DFT results

With r²SCAN, we obtain for Au₇Fe₂Nb [P4/mmm] a theoretical E_g of 0.00 eV.
Calculations on Sr2Ca2Mg2P2BiSb [Cm] with PET-MAD-S 1.6 (machine-learned potential) yield a volume per atom of 28.9 Å³/atom.
Calculations on F₅K₂Mn [P4/mmm] with LDA+U (remark: not the ground state) yield a magnetization M of 0.50 μB per atom.
With r²SCAN+rVV10 with HSE06 band edges, we obtain for P63/mmc Ti(0001) on F-43m GaSb(111)A, fit 2 (remark: this method failed a lab check: a barrier's change between two metals on one substrate) a Φ_Bn of 0.373 eV and a Φ_Bp of 0.242 eV.